DFT results

r2SCAN run on InGa2Ge3 (Amm2, #38) finished: unit cell volume (156 atoms) = 3421 Å³
r2SCAN+rVV10 run on HfNb3S2 (Pmma, #51) finished: unit cell volume = 212.9 Å³, number of atoms in the cell = 12